DFT results

compound  symmetry  case  theory  remark  result
ZnMg3Ge8O20  Pm  -  rigid-ion Morse (force field)  -  average volume per atom 10.4 Å^3/atom
pyrochlore Ir2In2O7  -  -  r²SCAN  -  ⟨V_Bader⟩(In) 12.1 Å^3; ⟨V_Bader⟩(Ir) 12.2 Å^3; ⟨V_Bader⟩(O) 11.0 Å^3
W5Si3(100)/4H SiC(10-10)  -  -  r2SCAN+rVV10  this method failed a lab check: work of separation  work of separation 2.59 J m-2
Cu5AuAg2  Cmmm  -  GGA-PBEsol  -  average volume per atom 13.5 Å^3/atom
KCl(100)/CsGeI3(11-20)  -  -  r2SCAN+rVV10  -  work of separation 0.108 J m-2; closest atomic contact across the interface 3.45 angstrom; interfacial dipole shift -0.211 eV
Cs4CdAs2  R-3m  -  PET-OMAD-S+D3(BJ) (machine-learned potential)  -  lowest Γ-point phonon frequency excluding acoustic modes (imaginary reported as negative) 35.14 1/cm
film of MgV2O6(001) on rhombohedral GeTe(11-20)  -  -  r2SCAN+rVV10 with HSE06 band edges  -  E_v(MgV2O6) - E_v(GeTe) -3.52 eV; E_c(MgV2O6) - E_c(GeTe) -0.24 eV
NiTiHfSi2  I-4m2  (100) surface plane, 9.5 Å slab  GAM  -  work function Φ 3.90 eV